Calculated properties

Ag3BiCl7 (201) surface (space group Cm) by r2SCAN+rVV10 (remark: may be polar) → E_surf 0.20 J m-2
GdMnB4 (space group Pbam) by r2SCAN → formation energy from the elements -0.61 eV/atom
ZrAl2Ge (space group I4/mmm) by r2SCAN (remark: metallic, and in good metals electrons carry most of the heat) → electronic contribution to the thermal conductivity at 300 K (Wiedemann–Franz law) 27 W/m·K, ratio of bulk to shear moduli (K/G) 1.58, longitudinal wave velocity 6.33 km/s, transverse acoustic velocity 3.71 km/s, average elastic wave velocity vm 4.11 km/s, Debye temperature (ΘD) 473 K, lower limit of lattice thermal conductivity 1.1 W/m·K
InGaAlP3 (space group Pmm2) by GFN1-xTB (tight binding) → lowest optical phonon frequency at Γ (imaginary shown as negative) 49.22 cm⁻¹
Sc4Ag2ZnAl (space group R-3m) by r2SCAN → bulk modulus B0 85 GPa
Rh12GaB6 (space group Im-3) by r2SCAN → net magnetization 0.12 μB per atom
Ba2Au3Al (space group Pmm2) by r2SCAN → DOS at the Fermi level 0.58 per eV per atom
Tl3PaF7 (space group Cm) by r2SCAN → saturation magnetization 0.052 T
C12H9ClMnN8 (space group P-1) by r2SCAN+rVV10 → shear elastic modulus 4.1 GPa, E 11.0 GPa, Poisson's ratio (μ) 0.34, crystal density 1.73 g cm⁻³, bulk modulus under hydrostatic loading 9.3 GPa, universal anisotropy index (5G_V/GR + KV/KR − 6) 4.7
Ag3Au2In (space group C2/m) by r2SCAN → shear elastic modulus 23 GPa, E 64 GPa
KCeSiS4 (space group P21) by r2SCAN+rVV10 → shear elastic modulus 15.5 GPa, E 38.7 GPa, Poisson's ratio (μ) 0.25, crystal density 3.16 g cm⁻³, bulk modulus under hydrostatic loading 25.1 GPa, universal anisotropy index (5G_V/GR + KV/KR − 6) 0.65 [experimental value: density = 3.176 g/cm³ (monoclinic, single crystal, from X-ray cell)]
Ta2CrPd9 (space group P4/mmm) by PBEsol+DMFT → maximum long-time d-shell magnetic moment in the paramagnetic phase 4.487 Bohr magnetons, largest instantaneous d-shell moment m_inst 4.549 Bohr magnetons
VMoCoPt (space group Pmmm) by r2SCAN → Neel temperature 240 K, mean-field transition temperature TMF 389 K, bandwidth of the spin-wave dispersion 227 meV, maximum magnon propagation speed 62 km/s, lowest magnon velocity 22 km/s
NaMnAlF6 (space group P-31c) by r2SCAN+U → shortest Al–F bond length 1.82 Å, shortest Mn–F bond length 2.15 Å, shortest Na–F bond length 2.22 Å
Rb3Na2I3Cl2 (space group I4/mmm) by r2SCAN+rVV10 → energy above hull (E_hull) 63 meV atom⁻¹, cohesive energy 3.00 eV/atom, crystal density 3.14 g cm⁻³, energy of formation including the spin-orbit interaction -1.813 eV/atom
AsVO4 (space group I41/a) by HSE06 → computed electronic band gap 2.16 eV
Nb3Te4 (space group P63/m) by HSE06 → computed SOC-corrected band gap 0.00 eV [experimental value: band gap = 0 eV (Nb3Te4 type, a metal, no gap)]
Ti3Au2Ga (space group P4/mmm) by r2SCAN (remark: metallic, and in good metals electrons carry most of the heat) → electronic contribution to the thermal conductivity at 300 K (Wiedemann–Franz law) 26 W/m·K, ratio of bulk to shear moduli (K/G) 2.17, longitudinal wave velocity 4.72 km/s, transverse acoustic velocity 2.52 km/s, average elastic wave velocity vm 2.82 km/s, Debye temperature (ΘD) 330 K, lower limit of lattice thermal conductivity 0.84 W/m·K
Ca3Co2O7 (space group Cc) by r2SCAN+U → shear elastic modulus 63.5 GPa, E 165 GPa, Poisson's ratio (μ) 0.30, crystal density 4.35 g cm⁻³, bulk modulus under hydrostatic loading 131 GPa, universal anisotropy index (5G_V/GR + KV/KR − 6) 0.63
Cu10Zn2Sb4S13 (space group I-42m) by r2SCAN → me* in the ab plane 0.68 m_e, electron mass parallel to the c-axis 1.1 m_e
CoPtNi3 (space group I4mm) by PBEsol+DMFT → maximum long-time d-shell magnetic moment in the paramagnetic phase 1.366 Bohr magnetons, largest instantaneous d-shell moment m_inst 1.798 Bohr magnetons
KCoNp2S4 (space group Cmcm) by r2SCAN → energy above hull (E_hull) 41 meV atom⁻¹, cohesive energy 4.96 eV/atom, crystal density 6.03 g cm⁻³, energy of formation including the spin-orbit interaction -1.648 eV/atom
AgSnGaF6 (space group P3), (0001) in-plane biaxial strain of -1.5% by r2SCAN → strain-induced change in total energy 2.138 meV atom⁻¹, direction-averaged in-plane stress σip (positive for tension) -1.689 GPa
C14H12CuN2O10 (space group P-1) by r2SCAN+rVV10 → computed electronic band gap 1.99 eV
BaPdAu11 (space group C2/m) by r2SCAN → mean atomic volume 19.5 Å^3/atom
Co2CuSi2 (space group P4/mbm) by r2SCAN → bare Drude plasma energy 3.52 eV, lowest unscreened intraband plasma energy over electric-field directions 3.42 eV, lowest volume plasmon energy Ep 20.83 eV, solar absorptance αs (opaque) 50 %, light transmittance τv of a 10 nm layer 29 %, hyperbolic window width 0.00 eV
KAg2AsO4 (space group I-42m) by r2SCAN → me* in the ab plane 0.32 m_e, electron mass parallel to the c-axis 0.38 m_e
Li4P2S6 (space group P-3m1), S vacancy, site 6i at 0.44 0.56 0.75 by r2SCAN with HSE06 band edges (remark: further charges may be stable) → (+1/+2) defect level above the top of the valence band 0.21 eV, (+1/+2) defect level below the bottom of the conduction band 3.51 eV, (0/+1) defect level above the top of the valence band 0.62 eV, (0/+1) defect level below the bottom of the conduction band 3.10 eV
La5Si3 (space group I4/mcm) by r2SCAN → shear elastic modulus 29 GPa, E 74 GPa
Na2AgAuS2 (space group P-6m2) by r2SCAN → lowest optical phonon frequency at Γ (imaginary shown as negative) 36.51 cm⁻¹
Pr2CoCu3B4 (space group C222) by PBEsol+SOC (remark: doubtful: the cell and its end members may not have kept one structure) → E_mix (ref. PrCo2B2 and PrCu2B2, both I4/mmm) 133.2 meV atom⁻¹
LaWB4 (space group Pbam) by r2SCAN → single-crystal elastic constant C44 208 GPa, single-crystal elastic constant C55 206 GPa, single-crystal elastic constant C66 152 GPa